Simulation summary

r2SCAN + spin-orbit coupling gives orthorhombic MgZrN<sub>2</sub> [Pnma, orthorhombic] an intrinsic carrier concentration at 900 K of 1.2e+15 cm⁻³.